Simulation summary

r2SCAN+rVV10 gives orthorhombic Bi2GeO5(100) covered by cubic ScPt3(100), coincidence cell 2 (remark: this method failed a lab check: work of separation) a W_sep of 2.84 J m⁻².

r2SCAN+rVV10 predicts that MgAgAs-type HoAuSn(110) covered by tetragonal copper gallium sulfide (101) has a W_sep of 1.36 J m⁻², a minimum atom–atom distance between film and substrate of 2.47 Å and an interfacial dipole of 0.98 eV.

r2SCAN+rVV10 predicts that Rh(111) on Sc2Si2O7(111) (thortveitite structure) (remark: this method failed a lab check: a work of adhesion's change between two substrates) has a W_sep of 0.990 J m⁻², an adhesion energy Wad (capped at twice the metal's surface energy) of 0.989 J m⁻² and a Young's contact angle of 129 deg.

r2SCAN+rVV10 predicts that bixbyite gadolinium oxide (110) covered by trigonal lanthanum oxyselenide (0001) has a W_sep of 1.30 J m⁻², a minimum atom–atom distance between film and substrate of 2.19 Å and an interfacial dipole of 0.607 eV.